DFT results

Q: What does DFT-PBEsol give for Al₇P₂As₃Sb₂ [R3m, rhombohedral] ((101̄0) biaxial strain, ε = -3%) (remark: without LO-TO splitting)?
A: The ω_max(Γ) is 451 cm^-1.

Q: What does DFT-r2SCAN give for Sc₆Co₂Au [Immm, orthorhombic]?
A: The magnetic moment per atom is 0.0 Bohr magnetons per atom.

Task: estimate the DFT-r2SCAN result for CoZn [P4/mmm].
Answer: DOS(E_F) 0.59 per eV per atom

Task: estimate the SCAN+rVV10 result for Cd2BiSbO6 [R-3].
Answer: hole eff. mass (directional harmonic avg.) 1.329 m_0

Q: What does PBEsol0 give for AuAgCl6 [P312] (remark: doubtful)?
A: The calculated min. direct gap is 1.884 eV.

Task: estimate the r²SCAN, by a search for non-collinear orders result for Mn2CuGa [P4/mmm].
Answer: net magnetic moment (non-collinear calculation) 0.00 μB per formula unit

Q: What does DFT-PBEsol give for a Si-for-Al substitution (SiAl) in NbNiAl₂ [P4/mmm, tetragonal] (1 out of 16)?
A: The mean density of states in a window of roughly ±0.4 eV centred on E_F is 0.401 states/eV per atom.

Q: What does DFT-r2SCAN give for Ba₆PdAu [P3̄1c, trigonal]?
A: The total spin magnetization with SOC is 0.31 μB per formula unit.